DFT results

* trigonal Cs2LiInCl6 (cesium lithium indium chloride) [P-3m1, No. 164]: r²SCAN volume of the unit cell 290.7 Å³, number of atoms in the cell 10
* orthorhombic aluminum (Al) [Cmcm, No. 63]: CHGNet 0.3.0 (machine-learned potential) volume of the unit cell (4 atoms) 71.06 Å³
* Ba3Sn2O7 [I4/mmm]: rigid-ion Morse (force field) volume of the unit cell (24 atoms) 369.9 Å³
* rhombohedral InAlO3 (indium aluminum oxide) [R3, No. 146]: PBEsol volume of the unit cell (hexagonal axes) 325.9 Å³, number of atoms in the cell 30
* orthorhombic Mg6IrBi2 intermetallic [Immm, No. 71]: r²SCAN+rVV10 volume of the unit cell (18 atoms) 449.3 Å³, volume per atom 24.96 Å³
* tetragonal Na3W2Mo2O13 (sodium tungsten molybdenum oxide) [I4/mmm, No. 139]: r²SCAN volume of the unit cell (40 atoms) 481.6 Å³
* Sc3GaN [P63/mmc]: HSE12s volume of the unit cell 173.4 Å³, number of formula units Z 2, volume per atom 17.34 Å³
* tetragonal BaNiGa3 intermetallic [I4mm, No. 107]: r²SCAN volume of the unit cell (10 atoms) 206.9 Å³
* monoclinic Na2LaSbS4 [P2/m, No. 10]: PBEsol volume of the unit cell (8 atoms) 189.0 Å³
* Zn3Cd2S4Se [Cm]: Stillinger-Weber (force field) volume of the unit cell 447.5 Å³, number of atoms in the cell 20
* β-MnO2 [P42/mnm]: PBEsol volume of the unit cell 54.22 Å³, number of atoms in the cell 6
* chalcopyrite MnSnAs2: r²SCAN+rVV10 volume of the unit cell 416.0 Å³, number of atoms in the cell 16
* LiBa2OsO6 [Fm-3m]: PBE volume of the unit cell 543.2 Å³, number of formula units Z 4, volume per atom 13.58 Å³
* orthorhombic W2CrB6 (tungsten chromium boride) [Cmcm, No. 63]: r²SCAN volume of the unit cell (36 atoms) 327.2 Å³
* cubic Y3PbC (yttrium lead carbide) [Pm-3m, No. 221]: PET-MAD-S 1.6 (machine-learned potential) volume of the unit cell 118.6 Å³, number of atoms in the cell 5
* tetragonal La5NSe4 [I4/mmm, No. 139]: r²SCAN+rVV10 volume of the unit cell (20 atoms) 528.6 Å³, volume per atom 26.43 Å³
* Mo3Ru3H4 [P3m1]: r²SCAN volume of the unit cell (Z = 1) 94.70 Å³
* YRu2GeSi [Fmm2]: PBEsol volume of the unit cell 335.1 Å³, number of atoms in the cell 20
* trigonal Al4N3P [P3m1, No. 156]: PET-OMat-S (machine-learned potential) volume of the unit cell 101.0 Å³, number of formula units Z 1
* monoclinic ordered BeZn0.5Cd0.5S2 [Pc, No. 7]: PBEsol volume of the unit cell 280.8 Å³, number of atoms in the cell 16
* PbNbF6 [Fm-3m]: LDA volume of the unit cell (32 atoms) 657.8 Å³, volume per atom 20.56 Å³
* NiFe [Pm-3m]: r²SCAN volume of the unit cell 22.95 Å³, number of formula units Z 1
* monoclinic Gd2Cu2As3O [P2_1/m, No. 11]: r²SCAN volume of the unit cell 285.8 Å³, number of formula units Z 2
* orthorhombic ordered Ga0.5Al0.5P0.75Sb0.25 [Amm2, No. 38]: PBEsol volume of the unit cell (16 atoms) 356.3 Å³